DFT results

CuMgPu$_2$O$_8$ in Cmmm, orthorhombic by r²SCAN -> energy above hull 49 meV/atom, cohesive energy 5.27 eV/atom, density 8.06 g/cm³, formation energy with spin-orbit coupling -2.447 eV/atom
InGeO3 in C2/c by r²SCAN -> energy above hull 134 meV/atom, cohesive energy 4.58 eV/atom, density 5.66 g/cm³
Pu4MoO10 in R-3m by r²SCAN -> energy above hull 68 meV/atom, cohesive energy 6.35 eV/atom, density 10.92 g/cm³
Cl$_2$OSe in P2$_1$/c, #14 by r²SCAN+rVV10 -> energy above hull 0.0 meV/atom, cohesive energy 2.65 eV/atom, density 2.96 g/cm³
GeIn$_2$N$_4$Zn in I$\bar{4}$2m, #121 by r²SCAN -> energy above hull 47 meV/atom, cohesive energy 3.83 eV/atom, density 6.57 g/cm³
Ca3Th2HfAs6 in C2/m by r²SCAN+rVV10 -> energy above hull 28 meV/atom, cohesive energy 5.19 eV/atom, density 6.53 g/cm³, formation energy with spin-orbit coupling -1.492 eV/atom
C14H13AgN2O10 in P-1, No. 2 by r²SCAN+rVV10 -> energy above hull 177 meV/atom, cohesive energy 5.04 eV/atom, density 2.09 g/cm³
BaFe$_4$O$_7$Y in C2, #5 by r²SCAN+U -> energy above hull 48 meV/atom, density 5.21 g/cm³
O$_6$PaPb$_2$V in P2$_1$/c, #14 by r²SCAN -> energy above hull 111 meV/atom, cohesive energy 5.83 eV/atom, density 9.22 g/cm³, formation energy with spin-orbit coupling -2.406 eV/atom
As$_4$Bi$_6$MgO$_{20}$ in P$\bar{1}$, #2 by r²SCAN -> energy above hull 0.0 meV/atom, cohesive energy 4.22 eV/atom, density 7.10 g/cm³, formation energy with spin-orbit coupling -1.429 eV/atom
CuSe$_7$SiY$_3$ in P6$_3$, #173 by r²SCAN -> energy above hull 0.0 meV/atom, cohesive energy 4.75 eV/atom, density 5.45 g/cm³; vs experiment: density 5.565 g/cm³ (hexagonal, calculated from X-ray cell)
O$_2$Zr in Pnma, #62 by r²SCAN -> energy above hull 105 meV/atom, cohesive energy 7.43 eV/atom, density 5.06 g/cm³; vs experiment: O2Zr (P21/c): cohesive energy 7.59 eV per atom (atomization enthalpy at 298 K, from measured heats, thermochemical cycle); O2Zr (phase not stated): density 5.8 g/cm³ (ceramic, 298 K)
C$_{18}$H$_4$CuF$_{10}$N$_2$O$_4$ in P$\bar{1}$, #2 by r²SCAN+rVV10 -> energy above hull 325 meV/atom, cohesive energy 5.31 eV/atom, density 2.14 g/cm³
Br$_8$Li$_2$PaSr in P$\bar{1}$, #2 by r²SCAN+rVV10 -> energy above hull 52 meV/atom, cohesive energy 3.84 eV/atom, density 4.16 g/cm³, formation energy with spin-orbit coupling -1.841 eV/atom
Cs3Ag2PuCl8 in C2/m by r²SCAN+U -> energy above hull 65 meV/atom, density 3.85 g/cm³
BiCa$_3$P in Pmmn, #59 by r²SCAN+rVV10 -> energy above hull 16 meV/atom, cohesive energy 3.75 eV/atom, density 4.09 g/cm³, formation energy with spin-orbit coupling -1.197 eV/atom
CsFeO$_4$ in Pnma, #62 by r²SCAN+U -> energy above hull 351 meV/atom, density 3.70 g/cm³
Br$_5$CdGeK in C2/c, #15 by r²SCAN+rVV10 -> energy above hull 67 meV/atom, cohesive energy 2.77 eV/atom, density 3.90 g/cm³
CuKSSeTeTi in P2$_1$/m, #11 by r²SCAN -> energy above hull 32 meV/atom, cohesive energy 3.95 eV/atom, density 4.57 g/cm³, formation energy with spin-orbit coupling -1.087 eV/atom
FeNpO$_6$Ra$_2$ in I4/mmm, #139 by r²SCAN+U -> energy above hull 0.0 meV/atom, density 9.09 g/cm³, formation energy with spin-orbit coupling -2.975 eV/atom
I$_6$InNaSr$_2$ in R3, #146 by r²SCAN+rVV10 -> energy above hull 49 meV/atom, cohesive energy 3.16 eV/atom, density 4.07 g/cm³, formation energy with spin-orbit coupling -1.499 eV/atom
AlCs$_2$Li$_3$O$_4$ in Ibam, #72 by r²SCAN -> energy above hull 0.0 meV/atom, cohesive energy 4.30 eV/atom, density 4.30 g/cm³
TlCaSBr in R3m by r²SCAN+rVV10 -> energy above hull 61 meV/atom, cohesive energy 3.94 eV/atom, density 5.11 g/cm³, formation energy with spin-orbit coupling -1.623 eV/atom
Cl$_6$KNaTe in P312, #149 by r²SCAN+rVV10 -> energy above hull 28 meV/atom, cohesive energy 2.82 eV/atom, density 2.48 g/cm³, formation energy with spin-orbit coupling -1.427 eV/atom
BaO$_8$Se$_2$Sr in R$\bar{3}$, #148 by r²SCAN -> energy above hull 52 meV/atom, cohesive energy 4.45 eV/atom, density 4.48 g/cm³
Ag$_2$CdS$_4$Si in I$\bar{4}$2m, #121 by r²SCAN -> energy above hull 14 meV/atom, cohesive energy 3.47 eV/atom, density 4.51 g/cm³
FMnP in P$\bar{1}$, #2 by r²SCAN -> energy above hull 202 meV/atom, cohesive energy 3.96 eV/atom, density 3.64 g/cm³
Ca2NpS4 in Pbam by r²SCAN -> energy above hull 53 meV/atom, cohesive energy 5.07 eV/atom, density 4.33 g/cm³, formation energy with spin-orbit coupling -2.185 eV/atom
BaCuCm2O5 in P4/mbm by r²SCAN -> energy above hull 0.0 meV/atom, cohesive energy 5.87 eV/atom, density 9.98 g/cm³, net moment 0.00 μB per formula unit, formation energy with spin-orbit coupling -2.782 eV/atom
ErTmAg2S4 in P2/m by r²SCAN+rVV10 (remark: 4f levels left out) -> energy above hull 23 meV/atom, density 6.86 g/cm³
Br$_6$CdCsTm in P312, #149 by r²SCAN+rVV10 (remark: 4f levels left out) -> energy above hull 46 meV/atom, density 4.22 g/cm³
Cs2AgInCl6 double perovskite in Fm-3m by r²SCAN+rVV10 -> energy above hull 0.0 meV/atom, cohesive energy 3.28 eV/atom, density 4.11 g/cm³